DFT results

orthorhombic HfTiNb$_{14}$ (space group Cmmm) | r2SCAN | absorption cross section per unit volume of a small sphere in water from 400 to 700 nm 15 μm²/μm³ | absorption cross section per unit volume of a small sphere in water from 700 to 1350 nm 3.5 μm²/μm³
orthorhombic TaNiSe$_{5}$ (space group Cmcm) | r²SCAN+rVV10 | absorption cross section per unit volume of a small sphere in water from 400 to 700 nm 19 μm²/μm³ | absorption cross section per unit volume of a small sphere in water from 700 to 1350 nm 5.4 μm²/μm³
rhombohedral Nb$_{3}$V$_{3}$Rh$_{2}$ (space group R32) | r2SCAN | absorption cross section per unit volume of a small sphere in water from 400 to 700 nm 11 μm²/μm³ | absorption cross section per unit volume of a small sphere in water from 700 to 1350 nm 2.6 μm²/μm³
tetragonal La$_{2}$Pt$_{3}$ZnP$_{4}$ (space group P$\bar{4}$m2) | r2SCAN | absorption cross section per unit volume of a small sphere in water from 400 to 700 nm 14 μm²/μm³ | absorption cross section per unit volume of a small sphere in water from 700 to 1350 nm 6.6 μm²/μm³
Sc6MgIn (space group P4/mmm) | r2SCAN | absorption cross section per unit volume of a small sphere in water from 400 to 700 nm 25 μm²/μm³ | absorption cross section per unit volume of a small sphere in water from 700 to 1350 nm 6.1 μm²/μm³
tetragonal La$_{2}$Pt$_{4}$SnGe$_{3}$ (space group P$\bar{4}$m2) | r2SCAN | absorption cross section per unit volume of a small sphere in water from 400 to 700 nm 22 μm²/μm³ | absorption cross section per unit volume of a small sphere in water from 700 to 1350 nm 7.0 μm²/μm³
tetragonal NbAg$_{4}$Zn$_{5}$ (space group P4/mmm) | r2SCAN | absorption cross section per unit volume of a small sphere in water from 400 to 700 nm 18 μm²/μm³ | absorption cross section per unit volume of a small sphere in water from 700 to 1350 nm 3.7 μm²/μm³
tetragonal SrScZn$_{2}$ (space group P4/mmm) | r2SCAN | absorption cross section per unit volume of a small sphere in water from 400 to 700 nm 23 μm²/μm³ | absorption cross section per unit volume of a small sphere in water from 700 to 1350 nm 7.2 μm²/μm³
tetragonal ZrTi$_{2}$Ru (space group P4/mmm) | r2SCAN | absorption cross section per unit volume of a small sphere in water from 400 to 700 nm 11 μm²/μm³ | absorption cross section per unit volume of a small sphere in water from 700 to 1350 nm 4.0 μm²/μm³
Sc3Ag4Al4 (space group Immm) | r2SCAN | absorption cross section per unit volume of a small sphere in water from 400 to 700 nm 21 μm²/μm³ | absorption cross section per unit volume of a small sphere in water from 700 to 1350 nm 5.8 μm²/μm³
rhombohedral Ca$_{2}$Ag$_{3}$ (space group R$\bar{3}$m) | r2SCAN | absorption cross section per unit volume of a small sphere in water from 400 to 700 nm 38 μm²/μm³ | absorption cross section per unit volume of a small sphere in water from 700 to 1350 nm 4.4 μm²/μm³
orthorhombic LaCo$_{2}$Si$_{4}$ (space group Pnma) | r2SCAN | absorption cross section per unit volume of a small sphere in water from 400 to 700 nm 11 μm²/μm³ | absorption cross section per unit volume of a small sphere in water from 700 to 1350 nm 3.8 μm²/μm³
cubic SrAg$_{4}$Au (space group F$\bar{4}$3m) | r2SCAN | absorption cross section per unit volume of a small sphere in water from 400 to 700 nm 33 μm²/μm³ | absorption cross section per unit volume of a small sphere in water from 700 to 1350 nm 4.5 μm²/μm³
Mo2FeGaN (space group P4/mmm) | r2SCAN | absorption cross section per unit volume of a small sphere in water from 400 to 700 nm 13 μm²/μm³ | absorption cross section per unit volume of a small sphere in water from 700 to 1350 nm 4.4 μm²/μm³
Cu3Au2Be2 (space group C2/m) | r2SCAN | absorption cross section per unit volume of a small sphere in water from 400 to 700 nm 22 μm²/μm³ | absorption cross section per unit volume of a small sphere in water from 700 to 1350 nm 2.7 μm²/μm³
tetragonal Sr$_{2}$Ag$_{3}$GaGe$_{4}$ (space group P$\bar{4}$m2) | r2SCAN | absorption cross section per unit volume of a small sphere in water from 400 to 700 nm 17 μm²/μm³ | absorption cross section per unit volume of a small sphere in water from 700 to 1350 nm 6.8 μm²/μm³
tetragonal Pd$_{6}$AuAl (space group P4/mmm) | r2SCAN | absorption cross section per unit volume of a small sphere in water from 400 to 700 nm 20 μm²/μm³ | absorption cross section per unit volume of a small sphere in water from 700 to 1350 nm 4.4 μm²/μm³
La3Mg7Ir4 (space group C2/m) | r2SCAN | absorption cross section per unit volume of a small sphere in water from 400 to 700 nm 16 μm²/μm³ | absorption cross section per unit volume of a small sphere in water from 700 to 1350 nm 5.1 μm²/μm³
tetragonal ZrTiRh$_{4}$Zn$_{2}$ (space group P4/mmm) | r2SCAN | absorption cross section per unit volume of a small sphere in water from 400 to 700 nm 11 μm²/μm³ | absorption cross section per unit volume of a small sphere in water from 700 to 1350 nm 4.4 μm²/μm³
Ca2ZnBi2 (space group Ibam) | r²SCAN+rVV10 | absorption cross section per unit volume of a small sphere in water from 400 to 700 nm 8.4 μm²/μm³ | absorption cross section per unit volume of a small sphere in water from 700 to 1350 nm 1.0 μm²/μm³
PtGaSi (space group P4/nmm) | r2SCAN | absorption cross section per unit volume of a small sphere in water from 400 to 700 nm 24 μm²/μm³ | absorption cross section per unit volume of a small sphere in water from 700 to 1350 nm 4.4 μm²/μm³
tetragonal Ti$_{2}$Ni$_{9}$In (space group P4/mmm) | r2SCAN | absorption cross section per unit volume of a small sphere in water from 400 to 700 nm 10 μm²/μm³ | absorption cross section per unit volume of a small sphere in water from 700 to 1350 nm 2.2 μm²/μm³
monoclinic Ca$_{4}$RhPt (space group C2/c) | r2SCAN | absorption cross section per unit volume of a small sphere in water from 400 to 700 nm 30 μm²/μm³ | absorption cross section per unit volume of a small sphere in water from 700 to 1350 nm 6.9 μm²/μm³
SrCa2Pd7B2 (space group R-3m) | r2SCAN | absorption cross section per unit volume of a small sphere in water from 400 to 700 nm 22 μm²/μm³ | absorption cross section per unit volume of a small sphere in water from 700 to 1350 nm 5.1 μm²/μm³
orthorhombic Sc$_{2}$TiNi$_{3}$ (space group Immm) | r2SCAN | absorption cross section per unit volume of a small sphere in water from 400 to 700 nm 14 μm²/μm³ | absorption cross section per unit volume of a small sphere in water from 700 to 1350 nm 5.1 μm²/μm³
cubic TiFeNiSn (space group F$\bar{4}$3m) | r2SCAN | absorption cross section per unit volume of a small sphere in water from 400 to 700 nm 11 μm²/μm³ | absorption cross section per unit volume of a small sphere in water from 700 to 1350 nm 5.7 μm²/μm³
cubic ScNiRuSn (space group F$\bar{4}$3m) | r2SCAN | absorption cross section per unit volume of a small sphere in water from 400 to 700 nm 14 μm²/μm³ | absorption cross section per unit volume of a small sphere in water from 700 to 1350 nm 6.1 μm²/μm³
orthorhombic BaBi$_{5}$ (space group Immm) | r²SCAN+rVV10 | absorption cross section per unit volume of a small sphere in water from 400 to 700 nm 15 μm²/μm³ | absorption cross section per unit volume of a small sphere in water from 700 to 1350 nm 3.7 μm²/μm³
tetragonal YRhGaAl$_{4}$ (space group P4/mmm) | r2SCAN | absorption cross section per unit volume of a small sphere in water from 400 to 700 nm 13 μm²/μm³ | absorption cross section per unit volume of a small sphere in water from 700 to 1350 nm 6.2 μm²/μm³
hexagonal CaRh$_{6}$Ge$_{4}$ (space group P$\bar{6}$m2) | r2SCAN | absorption cross section per unit volume of a small sphere in water from 400 to 700 nm 15 μm²/μm³ | absorption cross section per unit volume of a small sphere in water from 700 to 1350 nm 4.6 μm²/μm³
CuTi8N4 (space group C2/m) | r2SCAN | absorption cross section per unit volume of a small sphere in water from 400 to 700 nm 16 μm²/μm³ | absorption cross section per unit volume of a small sphere in water from 700 to 1350 nm 5.3 μm²/μm³
Tb2Ni5C3 (space group P4/mbm) | r2SCAN | absorption cross section per unit volume of a small sphere in water from 400 to 700 nm 19 μm²/μm³ | absorption cross section per unit volume of a small sphere in water from 700 to 1350 nm 6.0 μm²/μm³